* t-HfO2 (100) covered by RuO2 (100): r2SCAN+rVV10 minimum atom–atom distance between film and substrate 1.81 angstrom, interface dipole 0.961 eV
* WTiSiC3 (space group P3m1): PBEsol+DMFT largest lasting magnetic moment of any d shell in the paramagnetic regime 0.091 μB, max. instantaneous d moment 1.468 μB, quasiparticle mass enhancement 1/Z 1.046
* MgCd2SbClI2 (space group Pm): DFT (r2SCAN) softest optical mode frequency at q = 0 (negative if unstable) 24.14 cm⁻¹
* Cr3NiIr4 (space group I4/mmm): r2SCAN + SOC orbital magnetic moment of nickel with spins along c 0.043 μB, mL(Ni) with spins along the a direction 0.034 μB
* bis(thiourea) cadmium thiocyanate (Cd(CH4N2S)2(SCN)2) (space group P-1), valence-band holes: HSE06 + SOC (remark: The holes are so heavy that they may hop rather than move in bands, which the calculation assumes) peak thermoelectric power factor per relaxation time at 900 K 16 ×10¹⁰ W/(m K² s)
* Ag2PbSnCl6 (space group R3): PBE0 softest optical mode frequency at q = 0 (negative if unstable) 30.12 cm⁻¹
* La4Mg3Fe (space group P4/mmm): r2SCAN + SOC orbital magnetic moment of iron with spins along c 0.051 μB, mL(Fe) with spins along the a direction 0.040 μB
* SrCaS2O8 (space group R-3): HSE12 calculated Eg 8.61 eV
* ScInSn2 (space group P4/mmm): DFT (r2SCAN) color coordinate L* 84, CIELAB red-green coordinate a* 1, b* (CIELAB color) 9, CIELAB chroma 9
* Sc2Al (space group P6_3/mmc), +1% equibiaxial strain in (10-10), other strain components zero: DFT (r2SCAN) density of states within about 0.2 eV of the Fermi energy 1.207 states/eV per atom, E_strain 2.076 meV/atom, avg. in-plane stress (+ = tension) 1.650 GPa
* A15 V3Pt, neutral vanadium-site vacancy, V-rich: DFT (r2SCAN) formation energy E_f 2.63 eV
* hexagonal gallium(III) sulfide, Ni replacing Ga, Wyckoff position 6a (0.02, 0.36, 0.66): r2SCAN with HSE06 band edges 300 K emission peak width (FWHM) for capture of a CBM electron by the 0 charge state 0.38 eV
* Cs3Fe2I8 (space group C2/m): r2SCAN+U+rVV10 average net Bader charge per Cs atom 0.85 e, average net Bader charge per Fe atom 1.08 e, average net Bader charge per I atom -0.59 e
* Ba2SrYS4 (space group P2/m): r2SCAN+rVV10 imaginary part of the interband dielectric function at 3 eV 0.08, imaginary part of the interband dielectric function at 5 eV 3.8
* ordered Cd0.25Zn0.75S (space group P-43m), Zn-site vacancy, under the most favorable growth conditions for the defect: r2SCAN with HSE06 band edges formation energy E_f of the defect with charge -2 for a Fermi level at the top of the valence band 4.44 eV
* Th3N4 (space group R-3m), at 600 K: DFT (r2SCAN) a-axis κph within one 100 nm crystallite 2.5 W/m·K, b-axis κph within one 100 nm crystallite 2.5 W/m·K, lattice thermal conductivity κL of an individual 100 nm crystallite along the c axis 1.8 W/m·K
* FrK2Au3Sb2 (space group R-3m): r2SCAN+rVV10 average volume per atom 31.6 Å^3/atom
* β-aluminum titanate, Cd replacing Al, 1/12 substitution: hybrid DFT (HSE06) calculated width of the largest electronic gap close to EF 3.447 eV, calculated E_gap (HOMO-LUMO) 1.063 eV, net spin magnetisation per cell 1 μB, largest local magnetic moment (spin contribution) 0.231 μB
* RbTlHg2Sb2 (space group P-3m1): vdW-DF2 formation energy -0.12 eV/atom
* YAs on AlGaSb2(001): r2SCAN with HSE06 band edges (remark: this method failed a lab check: a barrier's change between two contacts on one III–V crystal; this method failed a lab check: a barrier's change between two nitrides or other such compounds on Si or Ge) Schottky barrier Φn 0.30 eV, Schottky barrier Φp 0.54 eV
* Al2MoO6 (space group P4_2/mnm), Cl replacing O, 8j site at (0.3, 0.3, 0.33), most favorable growth conditions for the defect: r2SCAN with HSE06 band edges (remark: further charges may be stable) defect formation energy E^f for a mid-gap Fermi level 1.67 eV
* Cu4O(PO4)2 (space group Pnma): DFT (r2SCAN) rms displacement of Cu along the a axis at 298 K 0.069 angstrom, root-mean-square displacement of copper atoms along b at 298 K 0.100 angstrom, Cu c-axis RMS displacement at 298 K 0.106 angstrom, rms displacement of P along the a axis at 298 K 0.059 angstrom, root-mean-square displacement of phosphorus atoms along b at 298 K 0.073 angstrom, P c-axis RMS displacement at 298 K 0.081 angstrom
* YScNi2 (space group P4/mmm): DFT (r2SCAN) electronic DOS at the Fermi energy 0.66 per eV per atom
* Ba3YSb3 (space group C2/c): r2SCAN+rVV10 effective electron mass along a* 0.26 m_0, electron effective mass along the c axis 0.70 m_0, electron effective mass me* along the b direction 1.8 m_0
* NaBi(SeO4)2 (space group C2/m): DFT (r2SCAN) mean Bader basin volume V_Bader of Na 8.8 Å^3, mean Bader basin volume V_Bader of Bi 17.9 Å^3, mean Bader basin volume V_Bader of Se 8.7 Å^3, mean Bader basin volume V_Bader of O 17.4 Å^3
* VRuAs (space group P-62m): DFT (r2SCAN) As 4p PDOS per atom integrated over occupied states 3.6, normalized first moment of the occupied As 4p projected density of states about EF -4.96 eV
* Ba2Sr5Bi3O2 (space group I4/mmm): r2SCAN+rVV10 minimum Sr–O interatomic distance 2.47 angstrom, minimum Sr–Bi interatomic distance 3.43 angstrom, minimum Ba–O interatomic distance 3.46 angstrom
* CaSn2S5 (space group Pmmn): r2SCAN+rVV10 geometric thickness of one layer (without vdW radii) 6.52 angstrom, bulk interlayer spacing 8.69 angstrom, shortest interlayer contact distance d_min 3.54 angstrom
* KLiSn2Te3 (space group P6_3mc): r2SCANh net magnetization 0.00 μB/atom
* LiRh2Al (space group Fm-3m): DFT (r2SCAN) formation energy -0.69 eV/atom
* ReOs7 (space group P-6m2): PET-OMAD-S (machine-learned potential) B0 376 GPa
* Cu2ZnSnTe2Se2 (space group Fmm2), 300 K: r2SCAN+rVV10 lattice contribution to the thermal conductivity 6.9 W/m·K, isotopically pure κph 7.0 W/m·K, lattice thermal conductivity including grain-boundary scattering (100 nm grains) 3.3 W/m·K, thermal diffusivity of the lattice 4.4 mm²/s, constant-volume heat capacity 1.57 MJ/(m³ K), anharmonic phonon line width in % of frequency (heat-capacity-weighted average) 2.0